Calculated properties

Gd₂Zr₂O₇ (Fd3̄m)
functional: r²SCAN, for its lowest face
surface formation energy per unit area: 1.06 J m⁻²